Calculated properties

When KSn(SO4)F (P-1) is calculated with r2SCAN, the bulk modulus is 20 GPa.
We ran r2SCAN+rVV10 on CsLiSrCl4 (P21/m) and found that its electron mass (along b) is 0.41 m_e, its electron mass (along c) is 0.45 m_e and its electron mass (normal to the bc plane) is 0.55 m_e.
We ran r2SCAN+rVV10 on LiIn2Ga2As3Se2 (I-4m2) and found that its binding energy of a hydrogen-like donor is 8.7 meV, its orbital radius of a hydrogen-like donor is 70.8 Å and its static permittivity that screens a point charge is 11.7.
When XeF4 (I4/m) (4 GPa) is calculated with HSE06+D3, the change in volume is -17.97 %.
We ran PET-OMat-S (machine-learned potential) on Ni8Zn5HgGe2 (Cmmm) and found that its volume is 12.6 Å³ per atom.
We ran r2SCAN on CaHfTi2O7 (P-1) and found that its energy above hull is 0.0 meV/atom, its cohesive energy is 6.95 eV/atom, its density is 5.62 g/cm³ and its formation energy with spin-orbit coupling is -3.518 eV/atom.
When SrCa2F6 (P-31m) is calculated with r2SCAN+D3(BJ) (remark: doubtful), the hole mass (harmonic mean over directions) is 3.695 m_e.
When CaC12 (P6/mmm) is calculated with r2SCAN+rVV10, the interband ε2 (0.5 eV) is 21, the interband ε2 (0.75 eV) is 6.6, the interband ε2 (1 eV) is 2.3, the interband ε2 (1.25 eV) is 0.97, the interband ε2 (1.5 eV) is 0.53 and the interband ε2 (2 eV) is 0.30.
When Mn14FeCo (P4/mmm) is calculated with r2SCAN (remark: metallic, and in good metals electrons carry most of the heat), the bulk over shear modulus is 1.25, the longitudinal sound speed is 4.72 km/s, the transverse sound speed is 2.93 km/s, the mean sound speed is 3.23 km/s, the Debye temperature is 402 K and the minimum lattice thermal conductivity is 1.0 W/(m K).
When Mg2TeSe (P63/mmc) is calculated with r2SCAN, the electronic permittivity by r2SCAN is 6.72.
We ran r2SCAN + SOC on Ag3In(AsO4)2 (C2/m) and found that its valence spin splitting is 0.00 meV, its valence spin splitting coefficient α is 0.00 eV Å, its conduction spin splitting is 0.00 meV and its conduction spin splitting coefficient α is 0.00 eV Å.
We ran r2SCAN+rVV10 on Rb2PdI2Br4 (I4/mmm) and found that its mean electron mass is 0.16 electron masses.
We ran r2SCAN on Y3MgCu4 (R-3m) and found that its unscreened plasma energy of free electrons is 4.17 eV, its least unscreened plasma energy over polarisations is 4.07 eV, its lowest plasmon is 12.35 eV, its plasmonic quality −ε1/ε2 at 633 nm is 0.30, its sunlight absorbed by an opaque piece is 37 % and its daylight through a 10 nm film is 43 %.
When Li4FeAsO6 (C2) is calculated with HSE06, the sizes of the largest moments within atomic spheres (Fe) is 4.02 μB and the sizes of the largest moments within atomic spheres (O) is 0.10 μB.
We ran HSE06+D3 on famatinite-type InGa3P4 and found that its net moment is 0.00 μB per atom.
When Mn substituting for Ni in Ca2NiWO6 (P21/c) (1 in 4) is calculated with PBEsol (remark: doubtful: the moment doesn't fit the electron count, so bands are partly filled on this k-mesh), the net spin moment of the cell is 10.14 μB and the largest spin moment on one atom is 3.688 μB.
When MgLa2SnO6 (R-3) (uniaxial strain ∥ [0001]: +1.6%) is calculated with HSE06, the theoretical band gap is 5.98 eV.
When the CaCuAs (11-20) surface (P-6m2) (10.2 Å thick film) is calculated with mBEEF, the surface ionization energy is 3.76 eV.
We ran SevenNet-l3i5 (machine-learned potential) on Ni5FeCo4 (P4/mmm) (on the lattice of Mn5FeCo4) and found that its elastic constant C11 is 154.0 GPa, its elastic constant C12 is 244.9 GPa, its elastic constant C13 is 223.5 GPa, its elastic constant C33 is 216.8 GPa and its elastic constant C44 is 166.0 GPa.
We ran r2SCAN with HSE06 band edges on interstitial O in NaI3O8 (P-4) and found that its transition level above valence band (+2/+1) is 1.50 eV and its transition level below conduction band (+2/+1) is 3.15 eV.
When Fm-3m K2SiF6(111) on Fm-3m CdF2(111) is calculated with r2SCAN+rVV10, the work of separation is 0.288 J/m², the shortest distance across is 2.60 Å and the interface dipole is -0.982 eV.
We ran PBEsol on BaHfS3 (R-3) and found that its median energy of the optical transitions is 5.273 eV.
We ran GW (G0W0 from r2SCAN) on Cs2CdV2O6Cl2 (Cm) and found that its theoretical band gap is 5.62 eV.
We ran r2SCAN on the (10-1) surface of Co2GeAs (P21/c) (no spin) and found that its surface energy is 1.72 J/m².